Computed values

Calculations on AuF₄ in #43 with r2SCAN and HSE06 yield a largest thickness-shear coupling k² of 0.4 %, a highest transverse thin-film piezoelectric coefficient e31,f of 0.09 C/m2 and an energy-harvesting figure of merit FOM_max of 0.19 GPa. With r2SCAN+U and HSE06, we obtain for Mn₂(PO₄)Cl in #33 a largest thickness-shear coupling k² of 6.3 %, a highest transverse thin-film piezoelectric coefficient e31,f of 0.58 C/m2 and an energy-harvesting figure of merit FOM_max of 4.3 GPa. With r2SCAN+rVV10 and PBEsol+U, we obtain for ZnMnTe₂ in #115 a largest thickness-shear coupling k² of 0.1 %, a highest transverse thin-film piezoelectric coefficient e31,f of 0.08 C/m2 and an energy-harvesting figure of merit FOM_max of 0.06 GPa. Calculations on CdP₂ in #98 with r2SCAN yield a largest thickness-shear coupling k² of 0.7 %, a highest transverse thin-film piezoelectric coefficient e31,f of 0.28 C/m2 and an energy-harvesting figure of merit FOM_max of 0.7 GPa. With r2SCAN+rVV10 and r2SCAN, we obtain for Ba₂MgAs₂ in #36 a largest thickness-shear coupling k² of 5.7 %, a highest transverse thin-film piezoelectric coefficient e31,f of 0.54 C/m2 and an energy-harvesting figure of merit FOM_max of 2.1 GPa. Calculations on Sr2ScGaSe5 in Cmc21 with r2SCAN+rVV10 and r2SCAN yield a largest thickness-shear coupling k² of 0.6 %, a highest transverse thin-film piezoelectric coefficient e31,f of 0.29 C/m2 and an energy-harvesting figure of merit FOM_max of 0.71 GPa. Calculations on Zn₃SeS₂ in #9 with r2SCAN yield a largest thickness-shear coupling k² of 0.2 %, a highest transverse thin-film piezoelectric coefficient e31,f of 0.08 C/m2 and an energy-harvesting figure of merit FOM_max of 0.1 GPa. Calculations on Ag₂MgTiS₄ in #82 with r2SCAN yield a largest thickness-shear coupling k² of 5.7 %, a highest transverse thin-film piezoelectric coefficient e31,f of 0.36 C/m2 and an energy-harvesting figure of merit FOM_max of 1.5 GPa. With r2SCAN, we obtain for NaI₃O₈ in #81 a largest thickness-shear coupling k² of 23.3 %, a highest transverse thin-film piezoelectric coefficient e31,f of 0.84 C/m2 and an energy-harvesting figure of merit FOM_max of 6.1 GPa. Calculations on MoSeS in #187 with r2SCAN+rVV10 and r2SCAN yield a largest thickness-shear coupling k² of 0.0 %, a highest transverse thin-film piezoelectric coefficient e31,f of 0.01 C/m2 and an energy-harvesting figure of merit FOM_max of 0 GPa. Calculations on RbCa(CO₃)F in #189 with r2SCAN yield a largest thickness-shear coupling k² of 0.2 %, a highest transverse thin-film piezoelectric coefficient e31,f of 0.09 C/m2 and an energy-harvesting figure of merit FOM_max of 0.12 GPa. With r2SCAN+U and HSE06, we obtain for NH₄NaMnP₂O₇·3H₂O in #9 a largest thickness-shear coupling k² of 0.8 %, a highest transverse thin-film piezoelectric coefficient e31,f of 0.21 C/m2 and an energy-harvesting figure of merit FOM_max of 0.64 GPa. Calculations on SrLa2ZrO6 in R3 with r2SCAN yield a largest thickness-shear coupling k² of 2.7 %, a highest transverse thin-film piezoelectric coefficient e31,f of 0.35 C/m2 and an energy-harvesting figure of merit FOM_max of 0.73 GPa. Calculations on Ag₃(SeO₄)F in #215 with r2SCAN yield a largest thickness-shear coupling k² of 40.3 %, a highest transverse thin-film piezoelectric coefficient e31,f of 0.99 C/m2 and an energy-harvesting figure of merit FOM_max of 11.1 GPa. With r2SCAN+rVV10 and r2SCAN, we obtain for Sr₄SnS₅ in #79 a largest thickness-shear coupling k² of 0.2 %, a highest transverse thin-film piezoelectric coefficient e31,f of 0.18 C/m2 and an energy-harvesting figure of merit FOM_max of 0.16 GPa. Calculations on ZnCr₂TiO₆ in #146 with r2SCAN+U and HSE06 yield a largest thickness-shear coupling k² of 8.4 %, a highest transverse thin-film piezoelectric coefficient e31,f of 1.05 C/m2 and an energy-harvesting figure of merit FOM_max of 8.0 GPa. With r2SCAN, we obtain for Ga₄SnO₇ in #31 a largest thickness-shear coupling k² of 6.5 %, a highest transverse thin-film piezoelectric coefficient e31,f of 0.17 C/m2 and an energy-harvesting figure of merit FOM_max of 0.4 GPa. Calculations on CeSiBO5 in P31 with r2SCAN+U and HSE06 yield a largest thickness-shear coupling k² of 0.7 %, a highest transverse thin-film piezoelectric coefficient e31,f of 0.37 C/m2 and an energy-harvesting figure of merit FOM_max of 1.4 GPa. Calculations on Cu₄CdZnSn₂S₈ in #111 with r2SCAN yield a largest thickness-shear coupling k² of 1.7 %, a highest transverse thin-film piezoelectric coefficient e31,f of 0.27 C/m2 and an energy-harvesting figure of merit FOM_max of 0.7 GPa. With r2SCAN, we obtain for Ca4O(PO4)2 in P21 a largest thickness-shear coupling k² of 0.9 %, a highest transverse thin-film piezoelectric coefficient e31,f of 0.23 C/m2 and an energy-harvesting figure of merit FOM_max of 0.55 GPa. Calculations on Pb₃Zn₃(TeO₆)(PO₄)₂ in #150 with r2SCAN yield a largest thickness-shear coupling k² of 4.3 %, a highest transverse thin-film piezoelectric coefficient e31,f of 0.88 C/m2 and an energy-harvesting figure of merit FOM_max of 3.9 GPa. With r2SCAN, we obtain for CaP in #187 a largest thickness-shear coupling k² of 2.4 %, a highest transverse thin-film piezoelectric coefficient e31,f of 0.38 C/m2 and an energy-harvesting figure of merit FOM_max of 1.6 GPa.